Computed values

Compound; Space group; Method; Result
SrMn₂NAs; Cmcm, no. 63; WC; largest local spin magnetic moment μ_spin 2.755 μB
Mn2PdO6; C2/m; r2SCAN+U+rVV10; "phonon free energy Fph(50 K) 81 meV atom⁻¹; phonon free energy Fph(100 K) 80 meV atom⁻¹; phonon free energy Fph(200 K) 75 meV atom⁻¹; phonon free energy Fph(298 K) 64 meV atom⁻¹; phonon free energy Fph(600 K) -4 meV atom⁻¹; phonon free energy Fph(1000 K) -146 meV atom⁻¹"